Calculated properties

| compound | symmetry | method | HSE06 main Raman peak position in the region above 50 cm⁻¹ [cm^-1] | HSE06-calculated scattering efficiency S of the strongest Raman band above 50 cm⁻¹ [10⁻⁹ per cm and steradian] | total Raman dS/dΩ (HSE06, non-LO modes with ω > 50 cm⁻¹) [10⁻⁹ per cm and steradian] | HSE06 area fraction of the strongest peak in the Raman spectrum [%] | highest Γ-point phonon frequency without LO–TO splitting (HSE06) [cm^-1] |
|---|---|---|---|---|---|---|---|
| ordered Sc0.25Al0.75N | #8 | HSE06 | 639 | 49.0 | 208.8 | 23 | 759 |